First-principles data

Task: estimate the r²SCAN result for rhombohedral ScZr2Ag6 in No. 166.
Answer: intraband plasma frequency 3.85 eV, root-mean-square Fermi velocity 3.75 ×10⁵ m/s, ρ0 × λ 14.2 ×10⁻¹⁶ Ω m², minimum plasma energy ħω_p 3.83 eV, maximum plasma frequency 3.86 eV and product of resistivity and electron mean free path along the most favourable axis 13.6 ×10⁻¹⁶ Ω m²

Q: What does r²SCAN give for rhombohedral Ti3Ru4In in No. 166?
A: The intraband plasma frequency is 3.74 eV, the root-mean-square Fermi velocity is 3.58 ×10⁵ m/s, the ρ0 × λ is 14.3 ×10⁻¹⁶ Ω m², the minimum plasma energy ħω_p is 3.69 eV, the maximum plasma frequency is 3.84 eV and the product of resistivity and electron mean free path along the most favourable axis is 13.3 ×10⁻¹⁶ Ω m².